Formula	Space group	Functional	D(EF) [per eV per atom]
Ba6PtCuAu2	R3	DFT-r2SCAN	0.63
Y2Fe6Co6P7	P-6	DFT-r2SCAN	0.39
Tm5Ru2	C2/c	DFT-r2SCAN	0.68
NaYbP2S6	P-1	DFT-r2SCAN	0.53